BiAs (R3m, no. 160) was studied in r²SCAN+rVV10, where its magnetic moment equals 0.00 μB/formula unit. Within r2SCAN meta-GGA, Sb2Co2Ga2O9 (Pbam, no. 55) is found to have a total spin moment per formula unit of 0.00 μB.